Simulation summary

DFT (r2SCAN) run on Pd2Al5 (space group C2/c) finished: position of the reflectivity dip = 570 nm, reflectivity at the dip wavelength = 57 %
DFT (r2SCAN) run on N₆YZr₅ (space group C2/m) finished: position of the reflectivity dip = 400 nm, reflectivity at the dip wavelength = 5 %
DFT (r2SCAN) run on Cu₂Ge₂Ho (space group I4/mmm) finished: position of the reflectivity dip = 510 nm, reflectivity at the dip wavelength = 44 %
DFT (r2SCAN) run on Cu₂P₄Sr (space group I4/mmm) finished: position of the reflectivity dip = 550 nm, reflectivity at the dip wavelength = 28 %
DFT (r2SCAN) run on CaGaAl (space group P63mc) finished: position of the reflectivity dip = 410 nm, reflectivity at the dip wavelength = 57 %
DFT (r2SCAN) run on Pd₅PtTi₂ (space group Pbam) finished: position of the reflectivity dip = 460 nm, reflectivity at the dip wavelength = 56 %
r²SCAN+rVV10 run on PdPtSe₄ (space group P2/m) finished: position of the reflectivity dip = 690 nm, reflectivity at the dip wavelength = 54 %
DFT (r2SCAN) run on Fe₆IrNi (space group P4/mmm) finished: position of the reflectivity dip = 440 nm, reflectivity at the dip wavelength = 50 %